Simulation summary

Calculations on the ML MoSSe (Se side down)/Sc(0001) interface with r²SCAN+rVV10 yield an unrelaxed W_sep of 2.289 J/m2, a monolayer–substrate separation of 2.017 Å, a contact work function of 3.861 eV and a VL shift on addition of the two-dimensional layer of 1.143 eV. Calculations on the ML HfS₂/PtTe interface with r²SCAN+rVV10 yield an unrelaxed W_sep of 0.283 J/m2, a monolayer–substrate separation of 3.39 Å, a contact work function of 4.79 eV and a VL shift on addition of the two-dimensional layer of 0.370 eV. Calculations on monolayer Bi2Se3 on NiAl(110) with r²SCAN+rVV10 (remark: the sheet didn't stay whole) yield an unrelaxed W_sep of 1.72 J/m2, a monolayer–substrate separation of 2.12 Å, a contact work function of 4.91 eV and a VL shift on addition of the two-dimensional layer of -0.138 eV. With r²SCAN+rVV10, we obtain for the ML ZrS₃/1T-TaSe₂ interface an unrelaxed W_sep of 0.276 J/m2, a monolayer–substrate separation of 3.372 Å and a contact work function of 4.827 eV. With r²SCAN+rVV10, we obtain for the ML InSe/Re(0001) interface (remark: the sheet didn't stay whole) an unrelaxed W_sep of 2.050 J/m2, a monolayer–substrate separation of 2.317 Å and a contact work function of 5.029 eV. Calculations on monolayer Bi2Se3 on RuO2(110) with r²SCAN+rVV10 yield an unrelaxed W_sep of 0.393 J/m2, a monolayer–substrate separation of 2.192 Å, a contact work function of 5.472 eV and a VL shift on addition of the two-dimensional layer of -0.110 eV. Calculations on the ML HfSe₂/Al(111) interface with r²SCAN+rVV10 yield an unrelaxed W_sep of 0.480 J/m2, a monolayer–substrate separation of 2.963 Å and a contact work function of 4.051 eV. With r²SCAN+rVV10, we obtain for monolayer PbI2 on Bi(0001) an unrelaxed W_sep of 0.241 J/m2, a monolayer–substrate separation of 3.16 Å, a contact work function of 4.161 eV and a VL shift on addition of the two-dimensional layer of -0.107 eV. With r²SCAN+rVV10, we obtain for the ML HfSe₂/W(100) interface an unrelaxed W_sep of 1.905 J/m2, a monolayer–substrate separation of 2.378 Å, a contact work function of 4.219 eV and a VL shift on addition of the two-dimensional layer of 0.586 eV. Calculations on the ML SnS/NbSe₂ interface with r²SCAN+rVV10 yield an unrelaxed W_sep of 0.418 J/m2, a monolayer–substrate separation of 3.021 Å, a contact work function of 5.756 eV and a VL shift on addition of the two-dimensional layer of -0.815 eV.